Calculated properties

Calculations on Be₂CaTe₃ (Cc) (temperature: 300, mass of: Ca, mass: 12.0) with Boltzmann equation in r2SCAN, with Ca's mass set to 12 yield a Tr(κph)/3 at T = 300 K from the phonon Boltzmann equation at the r2SCAN level, with one atomic species assigned a different mass of 3.04 W m-1 K-1, a maximum directional κL at 300 K from the r2SCAN phonon Boltzmann transport equation with one element's mass modified of 3.72 W m-1 K-1, a minimum over directions of the lattice thermal conductivity κl at 300 K from r2SCAN Boltzmann transport with mass substitution on one element of 2.67 W m-1 K-1, a κ_lat anisotropy ratio (max/min) at 300 K from the r2SCAN phonon BTE with mass substitution on a single element of 1.40, a mean phonon thermal conductivity of the isotopically pure crystal at 300 K from the Boltzmann transport equation in r2SCAN, with the mass of one element altered of 3.12 W m-1 K-1 and an average phonon linewidth-to-frequency ratio at 300 K from the r2SCAN Boltzmann transport equation with the mass of one element modified of 2.06 %.
With DFT-PBEsol, we obtain for PdB (Pnma) an atomic volume of 10 Å³ per atom.